According to HSE06 + spin-orbit coupling, n-type conduction in As₂Se₃ (P3̄m1) has a thermopower at 600 K for a doping level of 1e+18 cm⁻³ of -507 uV/K, a thermopower at 600 K for a doping level of 1e+19 cm⁻³ of -318 uV/K, a thermopower at 600 K for a doping level of 1e+20 cm⁻³ of -160 uV/K and a thermopower at 600 K for a doping level of 1e+21 cm⁻³ of -82 uV/K.
At the HSE06 + spin-orbit coupling level, n-type conduction in RhPSe (P2₁3) shows a thermopower at 600 K for a doping level of 1e+18 cm⁻³ of -796 uV/K, a thermopower at 600 K for a doping level of 1e+19 cm⁻³ of -598 uV/K, a thermopower at 600 K for a doping level of 1e+20 cm⁻³ of -400 uV/K and a thermopower at 600 K for a doping level of 1e+21 cm⁻³ of -212 uV/K.
According to HSE06 + spin-orbit coupling, free holes in SbSeS₅ (P1) has a thermopower at 600 K for a doping level of 1e+18 cm⁻³ of 730 uV/K, a thermopower at 600 K for a doping level of 1e+19 cm⁻³ of 531 uV/K, a thermopower at 600 K for a doping level of 1e+20 cm⁻³ of 332 uV/K and a thermopower at 600 K for a doping level of 1e+21 cm⁻³ of 131 uV/K.
According to HSE06 + spin-orbit coupling, holes in YScO3 (Pnma) has a thermopower at 600 K for a doping level of 1e+18 cm⁻³ of 689 uV/K, a thermopower at 600 K for a doping level of 1e+19 cm⁻³ of 492 uV/K, a thermopower at 600 K for a doping level of 1e+20 cm⁻³ of 299 uV/K and a thermopower at 600 K for a doping level of 1e+21 cm⁻³ of 142 uV/K.
According to r2SCAN + spin-orbit coupling, free holes in SnHgAg₂Se₃S (Cm) (remark: The undoped crystal's own electrons and holes change the coefficient by 10 μV/K or more up to 10¹⁸ per cm³ at 300 K, up to 10¹⁹ at 600 K and up to 10²⁰ at 900 K, and the second set's often at heavier doping and lower temperature too. Those values, of which some even have their sign reversed, hang on the gap, and on giving electrons and holes the same relaxation time. r2SCAN usually makes a gap too narrow. HSE06 gives these bands a gap of 0.57 eV) has a thermopower at 600 K for a doping level of 1e+18 cm⁻³ of -78 uV/K, a thermopower at 600 K for a doping level of 1e+19 cm⁻³ of 120 uV/K, a thermopower at 600 K for a doping level of 1e+20 cm⁻³ of 269 uV/K and a thermopower at 600 K for a doping level of 1e+21 cm⁻³ of 128 uV/K.
According to HSE06 + spin-orbit coupling, electrons in RbBS2 (R-3c) has a thermopower at 600 K for a doping level of 1e+18 cm⁻³ of -748 uV/K, a thermopower at 600 K for a doping level of 1e+19 cm⁻³ of -550 uV/K, a thermopower at 600 K for a doping level of 1e+20 cm⁻³ of -351 uV/K and a thermopower at 600 K for a doping level of 1e+21 cm⁻³ of -149 uV/K.
At the r2SCAN + spin-orbit coupling level, free holes in CuTe₂Br (P2₁/c) (remark: The undoped crystal's own electrons and holes change the coefficient by 10 μV/K or more up to 10¹⁸ per cm³ at 600 K and up to 10²⁰ at 900 K, and the second set's often at heavier doping and lower temperature too. Those values, of which some even have their sign reversed, hang on the gap, and on giving electrons and holes the same relaxation time. r2SCAN usually makes a gap too narrow. HSE06 gives these bands a gap of 1.25 eV) shows a thermopower at 600 K for a doping level of 1e+18 cm⁻³ of 461 uV/K, a thermopower at 600 K for a doping level of 1e+19 cm⁻³ of 541 uV/K, a thermopower at 600 K for a doping level of 1e+20 cm⁻³ of 347 uV/K and a thermopower at 600 K for a doping level of 1e+21 cm⁻³ of 153 uV/K.
At the r2SCAN + spin-orbit coupling level, electrons in Na2Sn(OH)6 (R-3) shows a thermopower at 600 K for a doping level of 1e+18 cm⁻³ of -482 uV/K, a thermopower at 600 K for a doping level of 1e+19 cm⁻³ of -287 uV/K and a thermopower at 600 K for a doping level of 1e+20 cm⁻³ of -116 uV/K.
At the r2SCAN + spin-orbit coupling level, free holes in vanadium oxide V₂O₅ (Pnma) shows a thermopower at 600 K for a doping level of 1e+18 cm⁻³ of 821 uV/K, a thermopower at 600 K for a doping level of 1e+19 cm⁻³ of 622 uV/K, a thermopower at 600 K for a doping level of 1e+20 cm⁻³ of 424 uV/K and a thermopower at 600 K for a doping level of 1e+21 cm⁻³ of 229 uV/K.
At the HSE06 + spin-orbit coupling level, holes in Sr2MgBi2 (Cmc21) shows a thermopower at 600 K for a doping level of 1e+18 cm⁻³ of 464 uV/K, a thermopower at 600 K for a doping level of 1e+19 cm⁻³ of 301 uV/K, a thermopower at 600 K for a doping level of 1e+20 cm⁻³ of 137 uV/K and a thermopower at 600 K for a doping level of 1e+21 cm⁻³ of 35 uV/K.
According to HSE06 + spin-orbit coupling, electrons in InGaTe3 (Cc) has a thermopower at 600 K for a doping level of 1e+18 cm⁻³ of -587 uV/K, a thermopower at 600 K for a doping level of 1e+19 cm⁻³ of -390 uV/K, a thermopower at 600 K for a doping level of 1e+20 cm⁻³ of -205 uV/K and a thermopower at 600 K for a doping level of 1e+21 cm⁻³ of -79 uV/K.
According to HSE06 + spin-orbit coupling, n-type conduction in barium aluminum telluride BaAl₂Te₄ (P4/nbm) has a thermopower at 600 K for a doping level of 1e+18 cm⁻³ of -440 uV/K, a thermopower at 600 K for a doping level of 1e+19 cm⁻³ of -250 uV/K and a thermopower at 600 K for a doping level of 1e+20 cm⁻³ of -109 uV/K.
According to HSE06 + spin-orbit coupling, n-type conduction in ScPSe₂S₂ (P1̄) has a thermopower at 600 K for a doping level of 1e+18 cm⁻³ of -616 uV/K, a thermopower at 600 K for a doping level of 1e+19 cm⁻³ of -418 uV/K, a thermopower at 600 K for a doping level of 1e+20 cm⁻³ of -223 uV/K and a thermopower at 600 K for a doping level of 1e+21 cm⁻³ of -58 uV/K.
According to HSE06 + spin-orbit coupling, electrons in SrGa2Sb2O7 (R32) has a thermopower at 600 K for a doping level of 1e+18 cm⁻³ of -669 uV/K, a thermopower at 600 K for a doping level of 1e+19 cm⁻³ of -471 uV/K, a thermopower at 600 K for a doping level of 1e+20 cm⁻³ of -272 uV/K and a thermopower at 600 K for a doping level of 1e+21 cm⁻³ of -84 uV/K.
According to r2SCAN + spin-orbit coupling, holes in CuVO4 (Imma) (remark: The undoped crystal's own electrons and holes change the coefficient by 10 μV/K or more up to 10¹⁹ per cm³ at 600 K and up to 10²⁰ at 900 K, and the second set's often at heavier doping and lower temperature too. Those values hang on the gap, and on giving electrons and holes the same relaxation time. r2SCAN usually makes a gap too narrow. HSE06 gives these bands a gap of 1.88 eV) has a thermopower at 600 K for a doping level of 1e+18 cm⁻³ of 119 uV/K, a thermopower at 600 K for a doping level of 1e+19 cm⁻³ of 279 uV/K, a thermopower at 600 K for a doping level of 1e+20 cm⁻³ of 334 uV/K and a thermopower at 600 K for a doping level of 1e+21 cm⁻³ of 154 uV/K.
At the HSE06 + spin-orbit coupling level, free holes in calcite-type InBO₃ shows a thermopower at 600 K for a doping level of 1e+18 cm⁻³ of 803 uV/K, a thermopower at 600 K for a doping level of 1e+19 cm⁻³ of 605 uV/K, a thermopower at 600 K for a doping level of 1e+20 cm⁻³ of 407 uV/K and a thermopower at 600 K for a doping level of 1e+21 cm⁻³ of 212 uV/K.
According to HSE06 + spin-orbit coupling, n-type conduction in GaBa₂HP₄O₁₄ (P1̄) has a thermopower at 600 K for a doping level of 1e+18 cm⁻³ of -492 uV/K, a thermopower at 600 K for a doping level of 1e+19 cm⁻³ of -297 uV/K and a thermopower at 600 K for a doping level of 1e+20 cm⁻³ of -123 uV/K.
At the HSE06 + spin-orbit coupling level, electrons in LaScO3 (R-3c) shows a thermopower at 600 K for a doping level of 1e+18 cm⁻³ of -631 uV/K, a thermopower at 600 K for a doping level of 1e+19 cm⁻³ of -434 uV/K, a thermopower at 600 K for a doping level of 1e+20 cm⁻³ of -252 uV/K and a thermopower at 600 K for a doping level of 1e+21 cm⁻³ of -127 uV/K.
At the HSE06 + spin-orbit coupling level, electrons in NaAlP2O7 (P21/c) shows a thermopower at 600 K for a doping level of 1e+18 cm⁻³ of -493 uV/K, a thermopower at 600 K for a doping level of 1e+19 cm⁻³ of -298 uV/K and a thermopower at 600 K for a doping level of 1e+20 cm⁻³ of -123 uV/K.
At the HSE06 + spin-orbit coupling level, n-type conduction in AlZnPS (R3m) shows a thermopower at 600 K for a doping level of 1e+18 cm⁻³ of -566 uV/K, a thermopower at 600 K for a doping level of 1e+19 cm⁻³ of -369 uV/K, a thermopower at 600 K for a doping level of 1e+20 cm⁻³ of -185 uV/K and a thermopower at 600 K for a doping level of 1e+21 cm⁻³ of -63 uV/K.
At the HSE06 + spin-orbit coupling level, n-type conduction in lead zirconium oxide PbZrO₃ (P4mm) shows a thermopower at 600 K for a doping level of 1e+18 cm⁻³ of -455 uV/K, a thermopower at 600 K for a doping level of 1e+19 cm⁻³ of -261 uV/K and a thermopower at 600 K for a doping level of 1e+20 cm⁻³ of -97 uV/K.
At the HSE06 + spin-orbit coupling level, electrons in beta-PtO2 (Pnnm) shows a thermopower at 600 K for a doping level of 1e+18 cm⁻³ of -802 uV/K, a thermopower at 600 K for a doping level of 1e+19 cm⁻³ of -603 uV/K, a thermopower at 600 K for a doping level of 1e+20 cm⁻³ of -405 uV/K and a thermopower at 600 K for a doping level of 1e+21 cm⁻³ of -209 uV/K.
According to r2SCAN + spin-orbit coupling, n-type conduction in rhenium silicide Re₄Si₇ (Cm) (remark: The undoped crystal's own electrons and holes change the coefficient by 10 μV/K or more up to 10²⁰ per cm³ at 300 K, up to 10²⁰ at 600 K and up to 10²⁰ at 900 K, and the second set's often at heavier doping and lower temperature too. Those values, of which some even have their sign reversed, hang on the overlap, and on giving electrons and holes the same relaxation time. HSE06 gives these bands a gap of 0.25 eV) has a thermopower at 600 K for a doping level of 1e+18 cm⁻³ of 2 uV/K, a thermopower at 600 K for a doping level of 1e+19 cm⁻³ of -8 uV/K, a thermopower at 600 K for a doping level of 1e+20 cm⁻³ of -92 uV/K and a thermopower at 600 K for a doping level of 1e+21 cm⁻³ of -72 uV/K.
At the HSE06 + spin-orbit coupling level, n-type conduction in Sn₂Sb₂Te₄S (P3̄m1) shows a thermopower at 600 K for a doping level of 1e+18 cm⁻³ of -99 uV/K, a thermopower at 600 K for a doping level of 1e+19 cm⁻³ of -214 uV/K and a thermopower at 600 K for a doping level of 1e+20 cm⁻³ of -156 uV/K.
At the r2SCAN + spin-orbit coupling level, free holes in BiAg₂LaO₂Se₂ (P4mm) (remark: The undoped crystal's own electrons and holes change the coefficient by 10 μV/K or more up to 10¹⁸ per cm³ at 600 K and up to 10²⁰ at 900 K, and the second set's often at heavier doping and lower temperature too. Those values, of which some even have their sign reversed, hang on the gap, and on giving electrons and holes the same relaxation time. r2SCAN usually makes a gap too narrow. HSE06 gives these bands a gap of 0.92 eV) shows a thermopower at 600 K for a doping level of 1e+18 cm⁻³ of 254 uV/K, a thermopower at 600 K for a doping level of 1e+19 cm⁻³ of 531 uV/K, a thermopower at 600 K for a doping level of 1e+20 cm⁻³ of 343 uV/K and a thermopower at 600 K for a doping level of 1e+21 cm⁻³ of 154 uV/K.
At the r2SCAN + spin-orbit coupling level, n-type conduction in RhBO₃ (R3̄c) (remark: The undoped crystal's own electrons and holes change the coefficient by 10 μV/K or more up to 10¹⁸ per cm³ at 900 K, and the second set's often at heavier doping and lower temperature too. Those values hang on the gap, and on giving electrons and holes the same relaxation time. r2SCAN usually makes a gap too narrow. HSE06 gives these bands a gap of 3.13 eV) shows a thermopower at 600 K for a doping level of 1e+18 cm⁻³ of -807 uV/K, a thermopower at 600 K for a doping level of 1e+19 cm⁻³ of -609 uV/K, a thermopower at 600 K for a doping level of 1e+20 cm⁻³ of -412 uV/K and a thermopower at 600 K for a doping level of 1e+21 cm⁻³ of -223 uV/K.
At the r2SCAN + spin-orbit coupling level, free holes in cubic CdO₂ shows a thermopower at 600 K for a doping level of 1e+18 cm⁻³ of 734 uV/K, a thermopower at 600 K for a doping level of 1e+19 cm⁻³ of 536 uV/K, a thermopower at 600 K for a doping level of 1e+20 cm⁻³ of 341 uV/K and a thermopower at 600 K for a doping level of 1e+21 cm⁻³ of 172 uV/K.
At the HSE06 + spin-orbit coupling level, n-type conduction in strontium platinum arsenide SrPt₄As₆ (C2/c) shows a thermopower at 600 K for a doping level of 1e+18 cm⁻³ of -401 uV/K, a thermopower at 600 K for a doping level of 1e+19 cm⁻³ of -304 uV/K, a thermopower at 600 K for a doping level of 1e+20 cm⁻³ of -132 uV/K and a thermopower at 600 K for a doping level of 1e+21 cm⁻³ of -41 uV/K.
According to r2SCAN + spin-orbit coupling, n-type conduction in Zn₃O₉S₂ (Cmcm) has a thermopower at 600 K for a doping level of 1e+18 cm⁻³ of -482 uV/K, a thermopower at 600 K for a doping level of 1e+19 cm⁻³ of -286 uV/K and a thermopower at 600 K for a doping level of 1e+20 cm⁻³ of -116 uV/K.
According to r2SCAN + spin-orbit coupling, electrons in Tl2CO3 (C2/m) has a thermopower at 600 K for a doping level of 1e+18 cm⁻³ of -598 uV/K, a thermopower at 600 K for a doping level of 1e+19 cm⁻³ of -401 uV/K, a thermopower at 600 K for a doping level of 1e+20 cm⁻³ of -214 uV/K and a thermopower at 600 K for a doping level of 1e+21 cm⁻³ of -89 uV/K.
According to HSE06 + spin-orbit coupling, free holes in ordered Mg₀.₂₅Cd₀.₅Zn₀.₂₅Se (I4̄) has a thermopower at 600 K for a doping level of 1e+18 cm⁻³ of 626 uV/K, a thermopower at 600 K for a doping level of 1e+19 cm⁻³ of 429 uV/K, a thermopower at 600 K for a doping level of 1e+20 cm⁻³ of 239 uV/K and a thermopower at 600 K for a doping level of 1e+21 cm⁻³ of 97 uV/K.
At the HSE06 + spin-orbit coupling level, electrons in Sr8PtSi2O14 (C2) shows a thermopower at 600 K for a doping level of 1e+18 cm⁻³ of -724 uV/K, a thermopower at 600 K for a doping level of 1e+19 cm⁻³ of -526 uV/K, a thermopower at 600 K for a doping level of 1e+20 cm⁻³ of -326 uV/K and a thermopower at 600 K for a doping level of 1e+21 cm⁻³ of -118 uV/K.